Calculations on a sheet of SbAsO3 (space group P21/c) (3 layers) with rVV10 yield a cleavage energy E$_{cl}$ of 0.5 J m⁻².

With rev-vdW-DF2, we obtain for a sheet of Sn4PtS10 (space group C2/m) (2 layers) a cleavage energy E$_{cl}$ of 0.3 J m⁻².

Calculations on a two-dimensional (2D) nanosheet of NiTeS (space group P3m1) (4-layer slab) with LDA yield a cleavage energy E$_{cl}$ of 0.7 J m⁻².

With HSE06+D3, we obtain for a two-dimensional (2D) nanosheet of Sb$_2$STe$_2$ (space group P2/m) (2-layer slab) a cleavage energy E$_{cl}$ of 0.2 J m⁻².

With r²SCAN+D4, we obtain for a two-dimensional (2D) nanosheet of In$_2$BiSbTe$_6$ (space group Pm) (2-layer slab) a cleavage energy E$_{cl}$ of 0.3 J m⁻².

With r²SCAN+D3(BJ), we obtain for a two-dimensional (2D) nanosheet of Ni$_2$TaS$_3$ (space group P2$_1$/m) (1L) a cleavage energy E$_{cl}$ of 0.5 J m⁻².

Calculations on a two-dimensional (2D) nanosheet of Ge$_2$STe (space group Pmc2$_1$) (1L) with rVV10 yield a cleavage energy E$_{cl}$ of 0.5 J m⁻².

Calculations on a sheet of SiTe (space group P-3m1) (1 layer) with r²SCAN+rVV10 yield a cleavage energy E$_{cl}$ of 0.3 J m⁻².

With rev-vdW-DF2, we obtain for a two-dimensional (2D) nanosheet of ZnYPS (space group R$\bar{3}$m) (2-layer slab) (remark: doubtful: the cell isn't fully relaxed) a cleavage energy E$_{cl}$ of 0.3 J m⁻².

With rVV10, we obtain for a sheet of TiSnSe4 (space group C2/m) (1 layer) a cleavage energy E$_{cl}$ of 0.4 J m⁻².

Calculations on a two-dimensional (2D) nanosheet of Bi$_3$SbS$_2$Te$_4$ (space group Pm) (2-layer slab) with PET-OMAD-S+D3(BJ) (machine-learned potential) yield a cleavage energy E$_{cl}$ of 0.7 J m⁻².

With rVV10, we obtain for a two-dimensional (2D) nanosheet of GaInSe$_3$ (space group C2/m) (2-layer slab) a cleavage energy E$_{cl}$ of 0.4 J m⁻².

With rVV10, we obtain for a sheet of SnSSe (space group C2/m) (2 layers) a cleavage energy E$_{cl}$ of 0.4 J m⁻².

Calculations on a two-dimensional (2D) nanosheet of beta-TeI (1L) with LDA yield a cleavage energy E$_{cl}$ of 0.3 J m⁻².